TaZnGaAl (space group I-4m2, tetragonal) by r²SCAN -> formation energy -0.17 eV per atom
CuZn₂AlSe₄ (space group I-42m, tetragonal) by r²SCAN -> formation energy -0.80 eV per atom
YZn2Ge (space group P4/mmm) by PET-OMAD-S (machine-learned potential) -> formation energy -0.44 eV per atom
CoCuGa₂ (space group I-4m2, tetragonal) by PET-OMat-S (machine-learned potential) -> formation energy -0.12 eV per atom
Hg5MgS4Te2 (space group P3m1) by PBEsol+D3 -> formation energy -0.39 eV per atom
SrY₂H₈ (space group Immm, orthorhombic) by r²SCAN -> formation energy -0.67 eV per atom
TaWMo₃S₁₀ (space group Cm, monoclinic) by DFT-LDA (remark: doubtful: it includes the strain energy of another functional's geometry) -> formation energy -1.16 eV per atom
LiBeP (space group P4/nmm) by r²SCAN -> formation energy -0.67 eV per atom
CuRh(SO₄)₂ (space group C2/m, monoclinic) by r²SCAN -> formation energy -1.14 eV per atom
BaInBi (space group P3m1, trigonal) by r²SCAN+rVV10 -> formation energy -0.77 eV per atom
Co₅NiGa₆ (space group Cmmm, orthorhombic) by r²SCAN -> formation energy -0.22 eV per atom
Na2CdSe2 (space group P3m1) by r²SCAN -> formation energy -1.06 eV per atom
BaLaCuO₄ (space group I4mm, tetragonal) by r²SCAN+D4 -> formation energy -2.45 eV per atom
aluminium vanadate (AlVO₄) (space group F-43m, cubic) by GGA-PBEsol -> formation energy -2.65 eV per atom
ordered AgGa₀.₅Al₀.₅Se₂ (space group I-4, tetragonal) by r²SCAN+rVV10 -> formation energy -0.61 eV per atom
SrZnC₂O₆ (space group R-3, rhombohedral) by MACE-MPA-0 (machine-learned potential) -> formation energy -2.01 eV per atom
NbMo4Co (space group F-43m) by HSE (remark: not the ground state; doubtful) -> formation energy 0.33 eV per atom
KLi2F3 (space group Immm) by r²SCAN -> formation energy -3.08 eV per atom
YNiAgZn (space group R3m, rhombohedral) by SevenNet-l3i5 (machine-learned potential) -> formation energy -0.31 eV per atom
La8SnBi4Te3 (space group R-3m) by r²SCAN+rVV10 -> formation energy -1.49 eV per atom
RbMgBr3 (space group P63/mmc) by r²SCAN+rVV10 -> formation energy -1.85 eV per atom
Ag₃Al₅ (space group C2/m, monoclinic) by r²SCAN -> formation energy 0.00 eV per atom
CaAs₂I₈ (space group P-1, triclinic) by r²SCAN+rVV10 -> formation energy -0.62 eV per atom
Pt₄SiP (space group R-3m, rhombohedral) by r²SCAN+SOC -> formation energy -0.47 eV per atom